DFT results

L10 PtCo(110) surface [P4/mmm], 5.6 Å thick layer by PBE (remark: doubtful) => spin polarization near the Fermi level -69.62 %